First-principles data

r2SCAN gives Y₂Au₃Ga₂ in C2/m a reflectivity at 450 nm of 53 %, a reflectivity at 550 nm of 57 %, a reflectivity at 633 nm of 58 % and a reflectivity at 650 nm of 59 %.

r2SCAN gives Hf₃Pd₂N in Cmmm a reflectivity at 450 nm of 49 %, a reflectivity at 550 nm of 52 %, a reflectivity at 633 nm of 55 % and a reflectivity at 650 nm of 54 %.

r2SCAN predicts that V₂WRh₉ in R3̄m has a reflectivity at 450 nm of 73 %, a reflectivity at 550 nm of 72 %, a reflectivity at 633 nm of 70 % and a reflectivity at 650 nm of 70 %.

r2SCAN+rVV10 gives BaYbCdSbP in Cmc21 a reflectivity at 450 nm of 39 %, a reflectivity at 550 nm of 37 %, a reflectivity at 633 nm of 34 % and a reflectivity at 650 nm of 34 %.

r2SCAN gives Au₁₂Zn₃Al in P4/mmm a reflectivity at 450 nm of 52 %, a reflectivity at 550 nm of 54 %, a reflectivity at 633 nm of 68 % and a reflectivity at 650 nm of 73 %.

r2SCAN gives TaAs₂ in C2/m a reflectivity at 450 nm of 48 %, a reflectivity at 550 nm of 48 %, a reflectivity at 633 nm of 46 % and a reflectivity at 650 nm of 46 %.

r2SCAN+rVV10 gives La₃Bi₇ in Cmmm a reflectivity at 450 nm of 62 %, a reflectivity at 550 nm of 59 %, a reflectivity at 633 nm of 60 % and a reflectivity at 650 nm of 61 %.

r2SCAN gives Rh5PdSn3 in P63/mcm a reflectivity at 450 nm of 45 %, a reflectivity at 550 nm of 53 %, a reflectivity at 633 nm of 58 % and a reflectivity at 650 nm of 58 %.